Computed values

r2SCAN predicts that Sn₄Mg₃CaSr₂ [P4̄m2] has a shortest Mg–Sn bond length of 2.74 Å, a shortest Ca–Sn bond length of 3.05 Å and a shortest Sr–Mg bond length of 3.69 Å.